Calculated properties

We ran HSEsol on intermetallic NbW (Pm-3m, cubic) (remark: doubtful: it includes the strain energy of another functional's geometry) and found that its energy relative to the Cmmm structure is 23.06 meV/atom.